First-principles data

The hydrogen-hydrogen pair (H_i–H_i) in 2H-tungsten diselenide was studied in hybrid DFT (HSE06) (remark: shallow levels aren't counted), where its highest stable q equals 2 e and its most negative stable charge state equals 0 e.
Sn on Zn's site next to a vacancy of O in wurtzite ZnO (P63mc) was studied in hybrid DFT (HSE06) (remark: Sn_Zn–v_O(+4) may not be converged; shallow levels aren't counted), where its highest stable q equals 4 e.
The nitrogen-vacancy pair (N_O–V_O) in anatase (titania) was studied in hybrid DFT (HSE06) (remark: N_O–v_O(+7) may not be converged; a level of N_O–v_O may be missing; shallow levels aren't counted), where its highest stable q equals 7 e.
Within hybrid DFT (HSE06), the titanium-hydrogen pair (Ti_Si–H_i) in 4H-silicon carbide (remark: shallow levels aren't counted) is found to have a highest stable q of 1 e and a most negative stable charge state of -1 e.